According to r2SCAN meta-GGA, CrMn2Ru (Fm-3m) has a unscreened plasma energy of free electrons of 2.60 eV, a lowest plasmon of 13.86 eV, a sunlight absorbed by an opaque piece of 45 %, a daylight through a 10 nm film of 26 % and a mean interband ε2 from 800 to 2500 nm of 32. According to PET-OMat-S (machine-learned potential), the (010) surface of OsSbTe (P21/c) (9.8 Å film) has a surface energy of 0.95 J/m2. According to r2SCAN meta-GGA, the (10-11) surface of Al2Pd3Sr (P6/mmm) (terminated by a half-occupied layer of Pd, with Al beneath) has an outer atoms move out from slab middle (Pd) of -0.30 Å. At the r2SCAN meta-GGA level, Sc5GeS5 (C2/m) shows an energy of formation of -1.98 eV/atom. At the HSE06 with spin–orbit coupling level, electron transport in BiCCaFO4 (Pcca) shows a Seebeck coefficient at 900 K (doping 1e+18 per cm³) of -616 μV/K, a Seebeck coefficient at 900 K (doping 1e+19 per cm³) of -419 μV/K, a Seebeck coefficient at 900 K (doping 1e+20 per cm³) of -227 μV/K and a Seebeck coefficient at 900 K (doping 1e+21 per cm³) of -72 μV/K. According to r2SCAN meta-GGA, Sc6SbAs2Se3 (C2/m) has a mean Bader basin volume (Sc) of 11.5 Å³, a mean Bader basin volume (Sb) of 35.0 Å³, a mean Bader basin volume (As) of 30.4 Å³ and a mean Bader basin volume (Se) of 30.3 Å³. At the r2SCAN meta-GGA level, Ti2W5 (R-3m) (remark: metallic, and in good metals electrons carry most of the heat) shows an electronic thermal conductivity by Wiedemann Franz at 300 K of 57 W/(m K), a bulk over shear modulus of 2.70, a longitudinal sound speed of 4.94 km/s, a transverse sound speed of 2.46 km/s, a mean sound speed of 2.76 km/s, a Debye temperature of 327 K and a minimum lattice thermal conductivity of 0.87 W/(m K). At the Boltzmann equation in r²SCAN+rVV10 level, LaPrS3 (Pnma) shows a share of the lattice thermal conductivity that is tunnelling between modes at 300 K by the Boltzmann equation in r2SCAN of 6.53 %, a ratio of the best direction's lattice thermal conductivity to the worst's at 300 K by the Boltzmann equation in r2SCAN of 1.98, a lattice thermal conductivity in its worst direction at 300 K by the Boltzmann equation in r2SCAN of 2.12 W/(m K), a mean width of the phonons, as a share of their frequency, at 300 K by the Boltzmann equation in r2SCAN of 1.73 % and a mean lattice thermal conductivity in r2SCAN with dispersion forces at 300 K of 3.05 W/(m K). According to DD-r²SCANH, K2SnH6 (Fm-3m) has a computed smallest direct gap of 4.037 eV. According to HSE06 with spin–orbit coupling, electron transport in AlBaGaSe4 (P4/nbm) has a Seebeck coefficient at 600 K (doping 1e+18 per cm³) of -445 μV/K, a Seebeck coefficient at 600 K (doping 1e+19 per cm³) of -252 μV/K and a Seebeck coefficient at 600 K (doping 1e+20 per cm³) of -97 μV/K. According to r²SCAN with HSE06 band edges, a phosphorus vacancy defect in Al2AsP (P-4m2) (remark: further charges may be stable) has a transition level above valence band (+3/+1) of 0.35 eV, a transition level below conduction band (+3/+1) of 1.57 eV, a transition level above valence band (+1/0) of 1.51 eV, a transition level below conduction band (+1/0) of 0.41 eV, a transition level above valence band (0/-1) of 1.61 eV and a transition level below conduction band (0/-1) of 0.31 eV. According to HSE06 with spin–orbit coupling, the CdSe–Al0.6875Ga0.3125P0.125Sb0.875 heterointerface on a (110) GaSb substrate (remark: this method failed a lab check: barrier for electrons) has an electron barrier from the first layer into the second of 1.157 eV. At the HSE06 hybrid DFT level, antisite chlorine on the oxygen sublattice in cubic antiperovskite ClNa3O shows a transition level above valence band (+1/0) of 3.56 eV and a transition level below conduction band (+1/0) of 0.03 eV. At the r2SCAN meta-GGA level, MnSi4Ti (P2) shows a states at the Fermi level per eV per atom of its element (Ti 3d) of 0.76, a states at the Fermi level per eV per atom of its element (Mn 3d) of 0.69 and a states at the Fermi level per eV per atom of its element (Si 3p) of 0.12. According to r²SCAN+rVV10, P41212 Ti5Si4(101) on Fm-3m Li3Sb(110) (remark: this method failed a lab check: work of separation) has a work of separation of 1.57 J/m². At the r2SCAN meta-GGA level, Cd3Se2Te3Zn2 (Imm2) (-1% (010) biaxial strain) shows a lowest optical phonon at the zone centre (negative if imaginary) of 26.75 cm⁻¹. At the HSE06 hybrid DFT level, scandium replacing magnesium next to gallium replacing magnesium in MgO shows a net spin moment (charge +2) of 0 μB, a net spin moment (charge 0) of 0 μB and a net spin moment (charge -1) of 1 μB. At the r2SCAN meta-GGA level, BaCaAl4O8 (Pm) (-1.5% biaxial strain in the (100) plane) shows a median energy of the optical transitions of 12.52 eV, an energy relative to the unstrained cell of 4.967 meV/atom and a mean in-plane stress, positive in tension of -4.553 GPa. According to r2SCAN meta-GGA, CuGeRhRu (F-43m) has a states at the Fermi level per eV per atom of its element (Ru 4d) of 1.92, a states at the Fermi level per eV per atom of its element (Rh 4d) of 0.96, a states at the Fermi level per eV per atom of its element (Cu 3d) of 0.69, a states at the Fermi level per eV per atom of its element (Ge 4s) of 0.031 and a states at the Fermi level per eV per atom of its element (Ge 4p) of 0.12. According to DFT (PBEsol), AuBiSr (P63/mmc) has a lowest optical phonon at the zone centre (negative if imaginary) of -34.49 cm⁻¹. At the r2SCAN meta-GGA level, NiPt2Zn3Zr3 (P-62m) shows an energy of formation of -0.75 eV/atom. At the r²SCAN+rVV10 with HSE06 band edges level, a magnesium vacancy defect in CdMgTe2 (Cm) (crystallographic site 2a located at 0.25, 0, 0.75) (remark: further charges may be stable) shows a zero phonon line (electron capture at charge -1) of 1.33 eV, a relaxation energy (electron capture at charge -1) of 0.33 eV, a mean phonon energy (electron capture at charge -1) of 11 meV, a lower bound on the Huang Rhys factor (electron capture at charge -1) of 29.4, a classical barrier to nonradiative capture (electron capture at charge -1) of 0.76 eV and an emission peak if radiative (electron capture at charge -1) of 1.00 eV. At the rVV10 level, Ba2HfO4 (I4/mmm) (+1% biaxial strain in the (110) plane, other dimensions held) shows a computed band gap of 3.32 eV. According to r2SCAN meta-GGA, S4Y3 (C2/m) has a mean Bader charge (Y) of 1.93 e and a mean Bader charge (S) of -1.45 e.